Simulation summary

| Formula | Space group | Functional | Result |
|---|---|---|---|
| Cu1 O6 S2 Sr1 | P21/m | r²SCAN | cell volume 621.6 Å³; number of atoms in the cell 40; volume per atom 15.54 Å³ |
| Ag4AuSn | C2/m | r²SCAN | volume of the conventional unit cell (Z = 2) 219.8 Å³ |
| ordered YTe0.2Se0.8 | C2/m | r²SCAN | unit-cell volume 499.0 Å³; number of atoms in the cell 20 |
| CdHgS2 | P-4m2 | GGA-PBEsol | conventional cell volume 200.2 Å³; number of formula units Z 2 |
| F6 Hf1 Li2 | P-31m | PET-OMat-S (machine-learned potential) | unit-cell volume 102.4 Å³; number of atoms in the cell 9 |
| Te8 W5 | C2/m | MACE-MPA-0 (machine-learned potential) | unit cell volume 623.4 Å³; number of atoms in the cell 26; volume per atom 23.98 Å³ |
| Al1 N4 Sc2 Y1 | P2/m | r²SCAN | volume of the conventional unit cell 92.94 Å³; number of formula units Z 1 |
| O2 S1 W1 | Cmmm | HSE12s+SOC | unit cell volume (Z = 6) 427.7 Å³; volume per atom 17.82 Å³ |
| Al2 Ba1 Hf1 O6 | R32 | MACE-MPA-0+D3(BJ) (machine-learned potential) | cell volume (hexagonal axes, 30 atoms) 330.2 Å³ |
| K2ZnZrSe4 | C2/m | r2SCAN+rVV10 | unit cell volume (Z = 4) 834.9 Å³ |
| Al2 Cr1 S2 Se2 | C2/m | r2SCAN+rVV10 | cell volume V 316.0 Å³; number of formula units Z 2 |
| Ge1 Si1 Ta2 | Pmc21 | GGA-PBEsol | conventional cell volume 126.4 Å³; number of formula units Z 2 |
| Sc2Pt8P | P4/mmm | r²SCAN | unit cell volume 172.4 Å³; number of atoms in the cell 11 |
| Al2 Na2 S3 Se1 | P1 | HSE | unit cell volume 191.1 Å³; number of formula units Z 1; volume per atom 23.89 Å³ |
| ZnAl2GeN4 | Pm | GGA-PBEsol | volume of the unit cell 87.41 Å³; number of atoms in the cell 8 |
| Ca1 Er4 Sb4 Te1 | I4/mmm | r²SCAN | volume of the conventional unit cell 589.8 Å³; number of formula units Z 2; volume per atom 29.49 Å³ |